* Mg₇Y₂ (R3̄m, no. 166): DFT (r2SCAN) D(EF) 0.67 per eV per atom
* xenotime-type LaPO₄: r²SCAN + SOC valence-band spin-splitting energy 0.00 meV, k-linear spin-splitting coefficient of the valence band 0.00 eV Å, spin-splitting energy ΔE (CB) 0.00 meV, coefficient α of the linear-in-k spin splitting in the conduction band 0.00 eV Å